DFT results

LaRu intermetallic (space group P6_3/mmc), 99Ru Mössbauer spectrum; DFT (r2SCAN); Ru Mössbauer isomer shift with respect to ruthenium metal: 0.35 mm/s; electric quadrupole interaction parameter eQV_zz for ruthenium: 0.43 mm/s; electric field gradient V_zz at Ru: 5.56 ×10²¹ V/m²; asymmetry parameter of the electric field gradient at Ru: 0.00
RuSe2 (ruthenium diselenide) (space group Pnnm), 99Ru Mössbauer spectrum; DFT (r2SCAN); Ru Mössbauer isomer shift with respect to ruthenium metal: -0.52 mm/s; electric quadrupole interaction parameter eQV_zz for ruthenium: 0.36 mm/s; electric field gradient V_zz at Ru: 4.62 ×10²¹ V/m²; asymmetry parameter of the electric field gradient at Ru: 0.97